compound & space group & system & observed & functional & remark & result \\
\hline
Cu$_2$GdLiAs$_2$ & No. 164 & - & - & r2SCAN & - & net magnetic moment 1.17 μB/atom \\
NpIr2B2C & I4/mmm & 237Np Mössbauer spectrum & - & r2SCAN & - & isomer shift against NpAl2 (Np) 13 mm/s \\
PdAu2Zn & P4mm & - & - & r2SCAN & - & resistivity from phonons at 300 K (in the basal plane) 5.992 μΩ cm; resistivity from phonons at 300 K (along c) 5.564 μΩ cm; electron-phonon coupling constant λ 0.272; electrons' mean free path at 300 K 19.06 nm \\
LaSb$_5$O$_{12}$ & No. 166 & vacant O site (Va$_\text{O}$), 18h site at (0.13, 0.87, 0.72), under the most favorable growth conditions for the defect & - & r2SCAN with HSE06 band edges & further charges may be stable & formation energy with Fermi level at valence band top (charge +2) -2.33 eV; formation energy with Fermi level at valence band top (charge +1) -0.14 eV; formation energy with Fermi level at valence band top (charge 0) 1.41 eV; formation energy with Fermi level at valence band top (charge -1) 5.29 eV; formation energy with Fermi level at valence band top (charge -2) 9.75 eV \\
Ta4W3Fe & Pmmm & (001) surface, ending in TaFe over TaW and, on the other side, ending in TaW over TaW and TaW & - & r2SCAN & - & mean surface energy 2.81 J/m²; mean tensile surface stress averaged over directions 3.4 N/m \\
Al$_2$Te$_5$ & No. 87 & free holes & - & HSE06 + SOC & - & Seebeck coefficient at 600 K (doping 1e+18 per cm³) 706 μV/K; Seebeck coefficient at 600 K (doping 1e+19 per cm³) 507 μV/K; Seebeck coefficient at 600 K (doping 1e+20 per cm³) 310 μV/K; Seebeck coefficient at 600 K (doping 1e+21 per cm³) 119 μV/K \\
orthorhombic FrK$_4$I$_5$ & Immm & - & - & r2SCAN shifted to the HSE06 gap + SOC & - & refractive index at long wavelengths 1.72; electronic permittivity 2.97; refractive index at 589 nm 1.76; birefringence at long wavelengths 0.005; birefringence at 589 nm 0.006; Abbe number 26 \\
SnPb$_2$SeTe$_2$ & No. 71 & - & - & PBEsol & - & lattice constant a 4.433 Å; lattice constant b 6.314 Å; lattice constant c 13.33 Å; density 7.720 g/cm³; mean distance to the nearest neighbour 3.093 Å \\
FeSb4 & C2221 & 121Sb Mössbauer spectrum & - & r2SCAN & - & mean isomer shift against InSb -0.98 mm/s \\
fergusonite lanthanum niobate & - & O interstitial (O$_\text{i}$), defect formation energy minimized over growth conditions & - & r2SCAN with HSE06 band edges & further charges may be stable & formation energy with Fermi level at valence band top (charge +2) 0.05 eV; formation energy with Fermi level at valence band top (charge +1) 1.16 eV; formation energy with Fermi level at valence band top (charge 0) 2.19 eV; formation energy with Fermi level at valence band top (charge -1) 4.73 eV; formation energy with Fermi level at valence band top (charge -2) 7.01 eV \\
LaInAlSn & Pmmm & - & - & SCAN+rVV10 & doubtful & density of states within about 0.2 eV of the Fermi level 0.579 states/eV per atom; mean Fermi velocity 5.855 10⁵ m/s \\
C8H6AgN3 & P21/c & - & - & r2SCAN+rVV10 & - & elastic constant (C46) -2.8 GPa \\
LiNbO3-type lithium tantalate & - & La at the Li position (La$_\text{Li}$) & - & HSE06 & further charges may be stable & transition level above valence band (+2/+1) 4.64 eV; transition level below conduction band (+2/+1) 0.77 eV \\
Zr$_8$C$_3$ON$_4$ & No. 166 & - & - & r2SCAN & - & absorption of a small sphere in water (400 to 700 nm) 38 μm²/μm³; absorption of a small sphere in water (700 to 1350 nm) 3.7 μm²/μm³ \\
zinc telluride & No. 181 & Si at the Zn position (Si$_\text{Zn}$), 16.7% Si substitution & - & HSE06 & - & lattice constant a 4.283 Å; lattice constant c 9.871 Å; mean distance from the doped site to its 4 nearest neighbours 2.848 Å; change in volume per atom 0.088 % \\
X1-erbium monosilicate & - & - & - & r2SCAN & - & highest phonon frequency 1080 cm-1; highest longitudinal phonon frequency at gamma 1074 cm-1; mean phonon frequency 407 cm-1; Debye temperature of the mean phonon frequency 780 K; widest phonon gap 229 cm-1; zero point energy 75.6 meV/atom \\
Sr3CaV4O12 & Cm & - & - & r2SCAN+U shifted to the HSE06 gap & - & refractive index at 589 nm (at 4° from a) 3.30; refractive index at 589 nm (nearly perpendicular to the ab plane) 3.58; refractive index at 589 nm (along b) 4.24 \\
HfZrO4 & Pc & Si on Hf's site, an ordered alloy & - & PBE0 & - & transition level above valence band (+1/0) 1.41 eV; transition level above valence band (0/-1) 5.30 eV \\
O-In glass (40 at.% In, balance O) & - & Cl interstitial (Cl$_\text{i}$), mean across sites & - & HSE06 & this method failed its lab check; a learned potential made the glass & effective correlation energy U (charge 0) -0.70 eV \\
PbB$_2$HfS$_6$ & No. 148 & - & - & HSE06 & - & lowest optical phonon at the zone centre (negative if imaginary) 37.88 cm⁻¹ \\
NaCs$_2$NF$_6$ & No. 225 & under an applied pressure of 6 GPa & - & HSE06 & - & lattice constant a 8.298 Å; density 4.845 g/cm³; mean distance to the nearest neighbour 2.083 Å; shortest distance from Cs to its first shell of neighbours 2.947 Å; longest distance from Cs to its first shell of neighbours 2.947 Å; change in volume -10.75 % \\
GaMgAg$_2$S$_4$ & No. 82 & - & - & r2SCAN & - & quadrupole coupling size (Ga) 1.14 MHz; highest NQR line (Ga) 0.570 MHz; field gradient Vzz (S) -6.11 ×10²¹ V/m²; field gradient's asymmetry (S) 0.92; quadrupole coupling size (S) 10.3 MHz; highest NQR line (S) 5.81 MHz \\
CuAl2-type iron distannide & - & sheared by +4.5% between the [100] and [001] axes & unstrained FeSn2 (C16 (CuAl2 type), I4/mcm): ordered moment 1.64 μB (for Fe, 5 K) & MVS & - & density of states within about 0.2 eV of the Fermi level 0.529 states/eV per atom; spin polarisation near the Fermi level -36.48 %; largest spin moment on one atom 2.301 μB \\
Na$_2$RuO$_6$H$_6$ & No. 147 & - & - & r2SCAN+rVV10 & - & quadrupole coupling size (Ru) 262 MHz; highest NQR line (Ru) 78.5 MHz; field gradient Vzz (O) 10.3 ×10²¹ V/m²; field gradient's asymmetry (O) 0.74; quadrupole coupling size (O) 6.37 MHz; highest NQR line (O) 1.76 MHz \\